Calculated properties

formula, space group, system, functional, remark, result
K2Ag4S3, C2/m, -, r²SCAN+SOC, "The undoped crystal's own electrons and holes change the coefficient by 10 μV/K or more up to 10¹⁹ per cm³ at 600 K and up to 10¹⁹ at 900 K, and the second set's often at heavier doping and lower temperature too. Those values hang on the gap, and on giving electrons and holes the same relaxation time. r2SCAN usually makes a gap too narrow. HSE06 gives these bands a gap of 0.88 eV", undoped Seebeck coefficient (300 K) -60 μV/K; undoped Seebeck coefficient (600 K) -16 μV/K
SrMg4O5, C2/m, -, r2SCAN, doubtful: it includes the strain energy of another functional's geometry, energy of formation -2.8 eV per atom
rhombohedral BaPbF6, "R-3, no. 148", "(11-20) face, thickness t = 3.7 Å", r2SCAN, -, mean distance to the nearest neighbour 2.150 Å; distance between the film's outermost nuclei 2.876 Å; shortest distance between two atoms 2.069 Å
hexagonal BeO(11-20) on cubic Ag2O(110), -, -, r²SCAN+rVV10 with HSE06 band edges, -, valence offset (film less substrate) -2.70 eV; conduction offset (film less substrate) 5.87 eV
trigonal Bi2In2Te5, "P-3m1, no. 164", (0001) face, r²SCAN+rVV10, -, work function 5.0 eV
Ga2CrSbO8, Cmmm, at 300 K, r²SCAN+U, -, lattice thermal conductivity (a) 14 W/(m K); lattice thermal conductivity (b) 8.8 W/(m K); lattice thermal conductivity (c) 16 W/(m K)
monoclinic Cu2Zn6Al, "C2/m, no. 12", -, r2SCAN, -, resistivity times mean free path along worst axis 11.0 ×10⁻¹⁶ Ω m²
monoclinic Ba3Zn2As2P2, "C2/m, no. 12", -, r²SCAN+rVV10, -, colour CIELAB (L*) 68; colour CIELAB (a*) -1; colour CIELAB (b*) -3; colour CIELAB (C*) 3
Ti5Al2, C2/m, -, LDA, -, density of states within about 0.2 eV of the Fermi level 1.023 states/eV per atom
monoclinic C9H6BrNO, "P21/c, no. 14", -, r²SCAN+rVV10, -, nearest neighbours (C–H) 1.08 Å; nearest neighbours (C–N) 1.31 Å; nearest neighbours (C–O) 1.35 Å; nearest neighbours (C–C) 1.37 Å; nearest neighbours (C–Br) 1.90 Å
triclinic RbSbCl3F, "P1, no. 1", -, PBEsol, -, volume 30 Å³ per atom
tetragonal YAgCr2O8, "I-4, no. 82", -, r²SCAN+SOC, "The undoped crystal's own electrons and holes change the coefficient by 10 μV/K or more up to 10¹⁸ per cm³ at 900 K, and the second set's often at heavier doping and lower temperature too. Those values hang on the gap, and on giving electrons and holes the same relaxation time. r2SCAN usually makes a gap too narrow. HSE06 gives these bands a gap of 2.37 eV; The holes are so heavy that they may hop rather than move in bands, which the calculation assumes", "undoped Seebeck coefficient (a, 900 K) -596 μV/K; undoped Seebeck coefficient (c, 900 K) -698 μV/K"
tetragonal LaNi2As2, "P4/nmm, no. 129", -, r2SCAN, -, superconducting temperature at other mu star (0.10) 5.0 K; superconducting temperature at other mu star (0.16) 3.4 K
C10H20Cl2CuN4O10, P-1, -, r²SCAN+rVV10, -, electron density of states mass 6.5 m_e; effective density of conduction states at 300 K 4.1e+20 per cm³; distance to the next conduction band of its spin 1.70 eV; distance to the conduction bottom of the other spin 1.75 eV; hole mass 19 m_e; hole density of states mass 8.7 m_e
trigonal PtSe2(0001) on top of rhombohedral CaCN2(11-20), -, -, r²SCAN+rVV10 with HSE06 band edges, this method failed a lab check: a barrier's change between two metals on one substrate, electron barrier 3.98 eV; hole barrier 0.87 eV
monoclinic KLi2Bi3Se6, "C2/m, no. 12", -, r²SCAN+rVV10, -, mean Bader charge (K) 0.77 e; mean Bader charge (Li) 0.91 e; mean Bader charge (Bi) 1.17 e; mean Bader charge (Se) -1.01 e